Computed values

lithium nickel chloride (LiNiCl4) (space group P-1, triclinic) was studied in r²SCAN+U+rVV10, where its field gradient Vzz (Li) equals -0.032 ×10²¹ V/m², its field gradient's asymmetry (Li) equals 0.26, its quadrupole coupling size (Li) equals 0.031 MHz, its highest NQR line (Li) equals 0.016 MHz, its field gradient Vzz (Ni) equals 1.37 ×10²¹ V/m² and its field gradient's asymmetry (Ni) equals 0.89.